Computed values

r2SCAN+U run on Ni2Na2B12O21 (space group C2/c) finished: separation of the two highest valence bands in the VBM spin channel = 0.03 eV
r2SCAN+U run on Ca2NiIrO6 (space group P21/c) finished: separation of the two highest valence bands in the VBM spin channel = 0.01 eV
r2SCAN+rVV10 run on ZnGdTlSe3 (space group Cmcm) finished: separation of the two highest valence bands in the VBM spin channel = 0.31 eV
DFT (r2SCAN) run on WMnLa3O6S3 (space group P63/m) finished: separation of the two highest valence bands in the VBM spin channel = 0.01 eV
DFT (r2SCAN) run on GaPdAgF6 (space group P42nm) finished: separation of the two highest valence bands in the VBM spin channel = 0.00 eV
r2SCAN+rVV10 run on C12H16Br2CuN4O4 (space group P21/c) finished: separation of the two highest valence bands in the VBM spin channel = 0.00 eV, E_VBM − E_VBM(opposite spin) = 0.32 eV
r2SCAN+U run on VNbMnO6 (space group P21/m) finished: separation of the two highest valence bands in the VBM spin channel = 0.00 eV
r2SCAN+U+rVV10 run on Co2AgK3Br8 (space group P-3m1) finished: separation of the two highest valence bands in the VBM spin channel = 0.21 eV
DFT (r2SCAN) run on TaPuN3 (space group Pnma) finished: separation of the two highest valence bands in the VBM spin channel = 0.07 eV
r2SCAN+U run on Na2Co(SeO4)2 (space group P-1) finished: separation of the two highest valence bands in the VBM spin channel = 0.12 eV
DFT (r2SCAN) run on RuSr2RbO5 (space group Immm) finished: separation of the two highest valence bands in the VBM spin channel = 0.00 eV
r2SCAN+U run on CrMnLi2O4 (space group C2/c) finished: separation of the two highest valence bands in the VBM spin channel = 0.46 eV
DFT (r2SCAN) run on Ca2N2At (space group C2/c) finished: separation of the two highest valence bands in the VBM spin channel = 0.29 eV
r2SCAN+U run on CsFeSe2O8 (space group P-3m1) finished: separation of the two highest valence bands in the VBM spin channel = 0.00 eV
DFT (r2SCAN) run on RbNi(CN)2Br (space group I4/mmm) finished: separation of the two highest valence bands in the VBM spin channel = 0.20 eV
DFT (r2SCAN) run on NpZnF6 (space group Fm-3m) finished: separation of the two highest valence bands in the VBM spin channel = 0.00 eV, E_VBM − E_VBM(opposite spin) = 2.18 eV
r2SCAN+U run on MgV2O10P2 (space group C2/m) finished: separation of the two highest valence bands in the VBM spin channel = 0.01 eV
DFT (r2SCAN) run on LiYbW2O8 (space group P2/c) finished: separation of the two highest valence bands in the VBM spin channel = 0.03 eV
DFT (r2SCAN) run on KCmW2O8 (space group C2/c) finished: separation of the two highest valence bands in the VBM spin channel = 0.00 eV
DFT (r2SCAN) run on KCe(NH2)4 (space group C2/c) finished: separation of the two highest valence bands in the VBM spin channel = 0.00 eV, E_VBM − E_VBM(opposite spin) = 2.58 eV
r2SCAN+U run on FeMg2F6 (space group P42/mnm) finished: separation of the two highest valence bands in the VBM spin channel = 0.00 eV, E_VBM − E_VBM(opposite spin) = 1.84 eV
r2SCAN+U run on VMn3O6 (space group Cmc21) finished: separation of the two highest valence bands in the VBM spin channel = 0.26 eV
r2SCAN+U run on Mn4Ca5O9 (space group Cm) finished: separation of the two highest valence bands in the VBM spin channel = 0.01 eV
DFT (r2SCAN) run on MgCuBi2Ba2F14 (space group C2/c) finished: separation of the two highest valence bands in the VBM spin channel = 0.00 eV, E_VBM − E_VBM(opposite spin) = 0.60 eV